DFT-PBE run on Li2ZnSn (F-43m) finished: cell volume (Z = 4) = 277.4 Å³
PET-OMat-S (machine-learned potential) run on InAl2N3 (Imm2) finished: unit cell volume = 146.5 Å³, number of atoms in the cell = 12, volume per atom = 12.21 Å³
r2SCAN+rVV10 run on TaNb2VTe8 (R3m) finished: volume of the unit cell (hexagonal axes, Z = 3) = 978.1 Å³
rev-vdW-DF2 run on PbZnTe2 (P-6m2) finished: cell volume = 306.5 Å³, number of formula units Z = 2